Simulation summary

According to AM05, La2S2Te in Immm has a cell volume of 354.4 Å³ and a number of atoms in the cell of 10. At the DFT-r2SCAN level, Y$_4$Ge$_2$SeS in P2/m shows a volume of the unit cell (8 atoms) of 195.1 Å³. According to r²SCAN+U, Li$_{12}$MnO$_7$ in C2 has a unit-cell volume of 346.8 Å³, a number of atoms in the cell of 40 and a volume per atom of 8.670 Å³. According to DFT-PBEsol, orthorhombic rhenium ruthenium platinum silicide Re2RuPtSi2 in Pmn2_1 has a volume of the unit cell (12 atoms) of 163.6 Å³ and a volume per atom of 13.63 Å³. At the r²SCAN+SOC level, NbMoN in P4/nmm shows a unit-cell volume of 74.49 Å³ and a number of formula units Z of 2. At the r²SCAN+rVV10 level, Zr2PbP in R-3m shows a volume of the conventional unit cell (hexagonal axes) of 261.2 Å³, a number of formula units Z of 3 and a volume per atom of 21.77 Å³. According to r²SCAN+SOC, ceria (CeO$_2$) in Fm$\bar{3}$m has a unit cell volume of 160.7 Å³ and a number of formula units Z of 4. At the HISS level, SrMn2As2 in P-3m1 (remark: not the ground state; doubtful: it relaxed to a cell whose proportions differ from the given one's by over 8%) shows a cell volume V (Z = 1) of 123.3 Å³. According to DFT-PBEsol, Li$_2$SiO$_3$ (lithium metasilicate) in Cmc2$_1$ has a conventional cell volume of 235.9 Å³ and a number of formula units Z of 4. At the r²SCAN+rVV10 level, PbBi$_6$S$_{10}$ in R$\bar{3}$m shows a unit-cell volume (hexagonal axes) of 1333 Å³ and a number of atoms in the cell of 51. According to DFT-r2SCAN, B2 CaPd has a cell volume V (Z = 1) of 43.23 Å³ and a volume per atom of 21.61 Å³. At the SevenNet-l3i5+D3(BJ) (machine-learned potential) level, Ba$_5$SrTiO$_8$ in Immm shows a unit-cell volume of 598.0 Å³, a number of atoms in the cell of 30 and a volume per atom of 19.93 Å³.